compound	space group	method	result
hexagonal Ga₉Ni₂K	No. 191	r²SCAN	cell volume V 211.3 Å³; number of atoms in the cell 12
orthorhombic Cd₃S₂Te	No. 36	r²SCAN	cell volume V (24 atoms) 679.6 Å³
orthorhombic AlInAgZr	No. 47	LDA	cell volume V (4 atoms) 73.17 Å³
orthorhombic calcium erbium sulfide (CaEr₂S₄)	No. 62	r²SCAN	cell volume V 647.6 Å³; number of formula units Z 4
orthorhombic Hg₂Ag₃CuTm₄	No. 38	r²SCAN	cell volume V (20 atoms) 434.4 Å³
rhombohedral TaScCa₂O₆	No. 148	r2SCAN+D3(BJ)-ATM	cell volume V (hexagonal axes) 368.4 Å³; number of atoms in the cell 30; volume per atom 12.28 Å³
orthorhombic Al₄CuAu	No. 67	EAM (force field)	cell volume V (24 atoms) 415.6 Å³; volume per atom 17.32 Å³
tetragonal KSe₄S₄	No. 82	r2SCAN+D4	cell volume V (18 atoms) 553.4 Å³
orthorhombic Zn₃Zr₂	No. 43	PBEsol	cell volume V (40 atoms) 688.2 Å³
rhombohedral InSc₃Se₆	No. 146	r²SCAN	cell volume V (hexagonal axes) 740.4 Å³; number of atoms in the cell 30; volume per atom 24.68 Å³
CaRhBi2	P4/nmm	PET-OMat-S (machine-learned potential)	cell volume V 210.9 Å³; number of formula units Z 2
In2AlNAs2	P3m1	PET-MAD-S 1.6 (machine-learned potential)	cell volume V (Z = 1) 130.7 Å³
hexagonal ZrBaAs₂	No. 194	r²SCAN	cell volume V 214.4 Å³; number of formula units Z 2; volume per atom 26.80 Å³
tetragonal Au₄NiMg₂	No. 139	optB86b-vdW	cell volume V (14 atoms) 243.5 Å³
monoclinic TlAsSe₂	No. 14	HSEsol	cell volume V (64 atoms) 1738 Å³
cubic FeCo₂Si	No. 225	PBEsol	cell volume V 170.9 Å³; number of formula units Z 4; volume per atom 10.68 Å³